Computed values

YAl3S6 (space group P-31c, No. 163); r2SCAN+U ΔSCF, scaled to measurement; estimated energy of the first Ce³⁺ 4f–5d absorption band: 2.93 eV